First-principles data

ZrS2 (R-3m) | HSE06+D3(BJ) | minimum optical phonon frequency ω_min at the Γ point (imaginary modes negative) 26.42 cm-1
MgBeGe2As4 (I-42m) | BEEF-vdW | minimum optical phonon frequency ω_min at the Γ point (imaginary modes negative) 82.28 cm-1
Ir2YGeP (I4mm) | PET-OMat-S (machine-learned potential) | minimum optical phonon frequency ω_min at the Γ point (imaginary modes negative) 71.84 cm-1
BiScSb2Se2Te4 (Pm), (010) plane strained biaxially by +1.5%, remaining dimensions unchanged | PET-MAD-S 1.6+D3(BJ) (machine-learned potential) | minimum optical phonon frequency ω_min at the Γ point (imaginary modes negative) 35.68 cm-1
InAsS3Se (P1) | PBEsol | minimum optical phonon frequency ω_min at the Γ point (imaginary modes negative) 59.11 cm-1 | ⟨ε_∞⟩ 7.266 | static refractive index n(0) averaged over directions 2.696
AgSb3S6 (C2/m) | LDA | minimum optical phonon frequency ω_min at the Γ point (imaginary modes negative) 36.42 cm-1
α-zinc pyrovanadate, (001) biaxial strain, ε = +1% | r²SCAN | minimum optical phonon frequency ω_min at the Γ point (imaginary modes negative) 75.07 cm-1 | ⟨ε_∞⟩ 4.106 | static refractive index n(0) averaged over directions 2.026
Al4SrBaO8 (P-31m) | MACE-MPA-0 (machine-learned potential) | minimum optical phonon frequency ω_min at the Γ point (imaginary modes negative) 85.47 cm-1